First-principles data

Task: estimate the DFT-r2SCAN result for monoclinic NiFe2VO6 [#4].
Answer: D_calc 5.33 g/cm^3, decomposition energy (negative if stable) 51 meV atom⁻¹ and cohesive energy of the solid 5.42 eV atom⁻¹

Task: estimate the DFT-PBE result for tetragonal Cr5CoB4 [#83] (spin-unpolarized).
Answer: D_calc 6.81 g/cm^3, cohesive energy of the solid 5.48 eV atom⁻¹ and DOS at EF 0.93 per eV per atom

Task: estimate the DFT-r2SCAN result for C2HN3 [Cmc21].
Answer: D_calc 3.22 g/cm^3, decomposition energy (negative if stable) 336 meV atom⁻¹ and cohesive energy of the solid 5.07 eV atom⁻¹

Q: What does r²SCAN+U give for trigonal LiCr2F6 [#150]?
A: The D_calc is 3.65 g/cm^3 and the decomposition energy (negative if stable) is 11 meV atom⁻¹.

Q: What does r²SCAN+rVV10 give for trigonal Tl3SbTeSe2 [#144]?
A: The D_calc is 7.61 g/cm^3 and the cohesive energy of the solid is 2.89 eV atom⁻¹.

Q: What does DFT-r2SCAN give for rhombohedral W9Os2C7 [#166]?
A: The D_calc is 17.07 g/cm^3, the cohesive energy of the solid is 7.91 eV atom⁻¹ and the DOS at EF is 0.345 per eV per atom.

Q: What does DFT-r2SCAN give for tetragonal LaPa4 [#129]?
A: The D_calc is 13.22 g/cm^3, the cohesive energy of the solid is 5.78 eV atom⁻¹ and the DOS at EF is 2.141 per eV per atom.

Task: estimate the DFT-PBE result for orthorhombic CsBaI3 [#62].
Answer: D_calc 3.80 g/cm^3, decomposition energy (negative if stable) -1 meV atom⁻¹ and cohesive energy of the solid 3.03 eV atom⁻¹
Experimentally, CsBaI3 (phase not stated) has a density of 4.8 g/cm³ (single crystal, Eu-doped).